1. AgAl intermetallic (space group R-3m): r2SCAN interband part of Im ε(ω) at a photon energy of 3 eV 9.2, interband part of Im ε(ω) at a photon energy of 5 eV 2.5
2. calcium nickel arsenide (CaNiAs$_2$) (space group I-4m2): r2SCAN interband part of Im ε(ω) at a photon energy of 0.5 eV 38, interband part of Im ε(ω) at a photon energy of 0.75 eV 20, interband part of Im ε(ω) at a photon energy of 1 eV 11, interband part of Im ε(ω) at a photon energy of 1.25 eV 10, interband part of Im ε(ω) at a photon energy of 1.5 eV 9.3, interband part of Im ε(ω) at a photon energy of 2 eV 12
3. α-V$_2$C: r2SCAN interband part of Im ε(ω) at a photon energy of 0.5 eV 65, interband part of Im ε(ω) at a photon energy of 0.75 eV 57, interband part of Im ε(ω) at a photon energy of 1 eV 45, interband part of Im ε(ω) at a photon energy of 1.25 eV 35, interband part of Im ε(ω) at a photon energy of 1.5 eV 32, interband part of Im ε(ω) at a photon energy of 2 eV 28
4. ZrTaNbIr intermetallic (space group F-43m): r2SCAN interband part of Im ε(ω) at a photon energy of 3 eV 19, interband part of Im ε(ω) at a photon energy of 5 eV 13